DFT results

CdSn3O4 [Pmm2] (on the lattice of MgSn3O4) was studied in CAM-B3LYP, where its computed band-gap energy equals 2.40 eV.

Ga$_4$AgPt$_3$Y$_2$ [P-4m2, no. 115] was studied in DFT-r2SCAN, where its formation energy from the elements equals -0.89 eV/atom.

Within r²SCAN+rVV10, MoSn$_7$Ag$_{32}$Se$_{32}$ [Cm, no. 8] is found to have a modulus of rigidity (G) of 10 GPa and an elastic modulus of 29 GPa.

Within DFT-r2SCAN, Co$_{12}$Hf$_2$B$_7$ [P-6, no. 174] is found to have an electronic density of states at the Fermi level N(E$_F$) of 0.44 per eV per atom.

IrMgBaO$_6$ [P312, no. 149] was studied in DFT-HSE06, where its max abs(m) in Ir atomic spheres equals 0.36 μ_B and its max abs(m) in O atomic spheres equals 0.19 μ_B.

Within DFT-r2SCAN, Er$_2$O$_2$CN$_2$ [P-3m1, no. 164] (at 600 K) is found to have an intragrain lattice thermal conductivity along a for a grain size of 100 nm of 3.8 W m-1 K-1, a grain-interior phonon thermal conductivity parallel to b at 100 nm grain size of 3.8 W m-1 K-1 and a phonon thermal conductivity in the c direction inside one 100 nm grain of 2.5 W m-1 K-1.

RhRuCa$_2$O$_6$ [C2/m, no. 12] was studied in DFT-HSE06, where its magnetization M equals 0.30 Bohr magnetons per atom.

Sr$_3$S$_2$Se [P-3m1, no. 164] (on the lattice of Ba3S2Se) was studied in HSE06+BSE, where its 589 nm refractive index with excitonic contributions included equals 2.468.